{"compound": "Ta2Ni3", "space_group": "P4/nmm", "method": "MACE-MPA-0 (machine-learned potential)", "volume of the unit cell [Å³]": 138.3, "number of formula units Z": 2, "volume per atom [Å³]": 13.83}
{"compound": "Pd7Cu2", "space_group": "C2/m, no. 12", "method": "EAM (force field)", "volume of the unit cell [Å³]": 255.5, "number of atoms in the cell": 18}
{"compound": "Na2Cr2O7·2H2O", "space_group": "P21", "method": "r2SCAN meta-GGA", "volume of the unit cell (68 atoms) [Å³]": 814.6}
{"compound": "Cr2Tl", "space_group": "I4/mmm, no. 139", "method": "DFT (PBE)", "volume of the unit cell (6 atoms) [Å³]": 91.54}
{"compound": "rosiaite-type MnSb2O6", "method": "r2SCAN meta-GGA", "volume of the unit cell (Z = 1) [Å³]": 109.4, "volume per atom [Å³]": 12.15}
{"compound": "Mg8S3Se4Te", "space_group": "P4/mmm, no. 123", "method": "r2SCAN meta-GGA", "volume of the unit cell [Å³]": 322.6, "number of formula units Z": 1}
{"compound": "CsNa2Bi", "space_group": "Pmmn, no. 59", "method": "r2SCAN+rVV10", "volume of the unit cell [Å³]": 318.6, "number of atoms in the cell": 8, "volume per atom [Å³]": 39.83}
{"compound": "SrSO3", "space_group": "Pnma, no. 62", "method": "r2SCAN meta-GGA", "volume of the unit cell [Å³]": 282.8, "number of atoms in the cell": 20, "volume per atom [Å³]": 14.14}
{"compound": "ScPd5Au6", "space_group": "Immm, no. 71", "method": "r2SCAN meta-GGA", "volume of the unit cell (24 atoms) [Å³]": 394.8, "volume per atom [Å³]": 16.45}
{"compound": "NbCo2Cu", "space_group": "P3m1, no. 156", "method": "DFT (PBEsol)", "volume of the unit cell (4 atoms) [Å³]": 50.37}
{"compound": "Zr2Ir3Al2", "space_group": "R-3m, no. 166", "method": "PET-OMat-S (machine-learned potential)", "volume of the unit cell (hexagonal axes) [Å³]": 371.0, "number of formula units Z": 3}
{"compound": "CeScSi", "space_group": "I4/mmm, no. 139", "method": "DFT (PBEsol)", "volume of the unit cell (Z = 4) [Å³]": 271.1}
{"compound": "HfTa4Ti3Si4", "space_group": "Amm2, no. 38", "method": "r2SCAN meta-GGA", "volume of the unit cell [Å³]": 385.0, "number of atoms in the cell": 24}
{"compound": "Cu2HgO4", "space_group": "I41/amd, no. 141", "method": "r2SCAN meta-GGA", "volume of the unit cell [Å³]": 348.6, "number of atoms in the cell": 28}
{"compound": "Ca4O3", "space_group": "P-43m, no. 215", "method": "BEEF-vdW", "volume of the unit cell (7 atoms) [Å³]": 153.8}
{"compound": "In4GeTe3S", "space_group": "Pa-3, no. 205", "method": "r2SCAN+rVV10", "volume of the unit cell (Z = 8) [Å³]": 2121, "volume per atom [Å³]": 29.46}
{"compound": "FeNiCl4", "space_group": "Cmmm, no. 65", "method": "DFT (PBE)", "volume of the unit cell [Å³]": 241.3, "number of formula units Z": 2, "volume per atom [Å³]": 20.11}
{"compound": "Lu3Y4Pd4", "space_group": "P4/mbm, no. 127", "method": "r2SCAN meta-GGA", "volume of the unit cell [Å³]": 532.2, "number of formula units Z": 2, "volume per atom [Å³]": 24.19}
{"compound": "Li3FeIn2O6", "space_group": "C2/m, no. 12", "method": "r2SCAN+U", "volume of the unit cell [Å³]": 248.4, "number of atoms in the cell": 24, "volume per atom [Å³]": 10.35}
{"compound": "MoP", "space_group": "P-6m2", "method": "SevenNet-l3i5 (machine-learned potential)", "volume of the unit cell [Å³]": 29.20, "number of atoms in the cell": 2}
{"compound": "BiSc3Te2", "space_group": "P-3m1, no. 164", "method": "r2SCAN+rVV10", "volume of the unit cell [Å³]": 154.1, "number of formula units Z": 1}
{"compound": "W6IrAl", "space_group": "Pm-3, no. 200", "method": "MS-B86bl", "volume of the unit cell (Z = 1) [Å³]": 123.1}
{"compound": "fluorite-type SiO2", "space_group": "Fm-3m, no. 225", "method": "DFT-LDA", "volume of the unit cell [Å³]": 92.31, "number of formula units Z": 4}
{"compound": "CaMg2Al2Se6", "space_group": "P1, no. 1", "method": "r2SCAN meta-GGA", "volume of the unit cell (Z = 1) [Å³]": 309.4}